r²SCAN run on Sc8As4PS3 (R-3m) finished: unscreened plasma energy ħω_pl = 4.4 eV, vF,rms = 0.69 ×10⁶ m/s, logarithmic average phonon frequency ω_log = 25 meV, Allen–Dynes root-mean-square phonon frequency ω2 = 27 meV, electron-phonon coupling constant λ times mean square phonon energy = 180 meV², phonon energy ħω where cumulative λ(ω) reaches λ/2 = 28 meV
PBEsol+SOC run on BaPt2Al5 (Immm, orthorhombic) finished: a-axis plasma energy = 5.4 eV, Drude plasma frequency along b = 3.6 eV, plasma energy along the c axis = 4.3 eV
GGA-PBEsol run on NbFe6Ge6 (P6/mmm, hexagonal) finished: Drude plasma frequency for carriers of each spin separately = 1.6 eV, single-spin density of states at the Fermi energy = 0.57 per eV per atom, electron-phonon coupling strength for carriers of either spin = 1.07, transport EPC parameter in each spin channel = 1.02
r²SCAN run on Y3Pd2AgIn3 (P-62m) finished: a-axis plasma energy = 2.8 eV, plasma energy along the c axis = 4.9 eV
PBEsol+SOC run on CuAl2-type Ta2Ni (I4/mcm, tetragonal) finished: unscreened plasma energy ħω_pl = 3.7 eV, vF,rms = 0.27 ×10⁶ m/s, spin-summed density of states at the Fermi energy = 1.08 per eV per atom, EPC constant λ = 0.62, λtr = 0.64, phonon energy at 50% of the integrated transport EPC strength λtr = 14 meV
r²SCAN run on BiCu3Se4 (I-42m) finished: a-axis plasma energy = 2.7 eV, plasma energy along the c axis = 2.4 eV
r²SCAN run on PdSe2 (Pa-3, cubic) finished: unscreened plasma energy ħω_pl = 3.5 eV, vF,rms = 0.39 ×10⁶ m/s, logarithmic average phonon frequency ω_log = 12 meV, Allen–Dynes root-mean-square phonon frequency ω2 = 15 meV, electron-phonon coupling constant λ times mean square phonon energy = 190 meV², phonon energy ħω where cumulative λ(ω) reaches λ/2 = 12 meV
r²SCAN run on BaNiZn2 (Cmcm, orthorhombic) finished: a-axis plasma energy = 5.0 eV, Drude plasma frequency along b = 2.8 eV, plasma energy along the c axis = 4.3 eV
PBEsol+SOC run on Li2AgSn2 (I41/amd, tetragonal) finished: unscreened plasma energy ħω_pl = 4.3 eV, vF,rms = 0.78 ×10⁶ m/s, logarithmic average phonon frequency ω_log = 12 meV, Allen–Dynes root-mean-square phonon frequency ω2 = 19 meV, electron-phonon coupling constant λ times mean square phonon energy = 110 meV², phonon energy ħω where cumulative λ(ω) reaches λ/2 = 15 meV
r²SCAN run on Sc10Ge3Si3 (P-62m, hexagonal) finished: unscreened plasma energy ħω_pl = 1.7 eV, vF,rms = 0.20 ×10⁶ m/s, logarithmic average phonon frequency ω_log = 21 meV, Allen–Dynes root-mean-square phonon frequency ω2 = 26 meV, electron-phonon coupling constant λ times mean square phonon energy = 160 meV², phonon energy ħω where cumulative λ(ω) reaches λ/2 = 23 meV
PBEsol+SOC run on Mg2IrAg2 (I4/mmm, tetragonal) finished: a-axis plasma energy = 5.7 eV, plasma energy along the c axis = 5.9 eV
r²SCAN run on D022 TaPd3 (I4/mmm, tetragonal) finished: a-axis plasma energy = 4.8 eV, plasma energy along the c axis = 4.1 eV